Calculated properties

1. monoclinic Rb$_{4}$RuO$_{5}$ (#5): r2SCAN (remark: has imaginary modes; without LO-TO splitting) top zone-centre optical mode 758 1/cm
2. orthorhombic TaPd$_{2}$ (#71): r2SCAN (remark: without LO-TO splitting) top zone-centre optical mode 205 1/cm